First-principles data

r²SCAN+rVV10 predicts that cubic LaN(100) deposited on orthorhombic CaTiO₃(010) has a work of separation of 3.37 J/m2, a shortest film–substrate distance of 2.02 Å and an interface dipole Δ of -2.30 eV.